Calculated properties

[r²SCAN] hexagonal CoHf6Sb2 (P-62m): imaginary dielectric function ε2 (interband only) at 3 eV = 14, imaginary dielectric function ε2 (interband only) at 5 eV = 11
[r²SCAN] YbMgGe (Pnma): Fermi-level DOS projected onto Yb 5d orbitals (per eV per Yb atom) = 0.22, Fermi-level DOS projected onto Yb 4f orbitals (per eV per Yb atom) = 1.64, Fermi-level DOS projected onto Ge 4s orbitals (per eV per Ge atom) = 0.007, Fermi-level DOS projected onto Ge 4p orbitals (per eV per Ge atom) = 0.12